[DFT-r2SCAN] TiMoBe₄C₄ (P6₃/mmc): cell volume (20 atoms) = 161.8 Å³
[r²SCAN+rVV10] PbPdS (P2₁3): cell volume (12 atoms) = 244.8 Å³